[MACE-MPA-0 (machine-learned potential)] Ba2PVN4 (P4mm): cell volume V = 122.1 Å³, number of atoms in the cell = 8
[PET-OMat-S+D3(BJ) (machine-learned potential)] Ga3Al5Sb2As6 (Cm): cell volume V = 776.4 Å³, number of atoms in the cell = 32, volume per atom = 24.26 Å³
[DFT-r2SCAN] Li2B2S5 (Cmcm): cell volume V (36 atoms) = 715.0 Å³
[PET-OMat-S (machine-learned potential)] Ti2NAs (P63/mmc): cell volume V (8 atoms) = 103.9 Å³
[DFT-r2SCAN] NbVCr (Imma): cell volume V = 173.3 Å³, number of formula units Z = 4
[PET-OMAD-S (machine-learned potential)] Y2B3C (Imm2): cell volume V (Z = 2) = 133.3 Å³
[PET-OMAD-S (machine-learned potential)] Ta2Nb2C3N (Cmm2): cell volume V = 178.2 Å³, number of atoms in the cell = 16
[PET-OMat-S (machine-learned potential)] CrAu3 (Pm-3m) (remark: not the ground state): cell volume V = 69.54 Å³, number of formula units Z = 1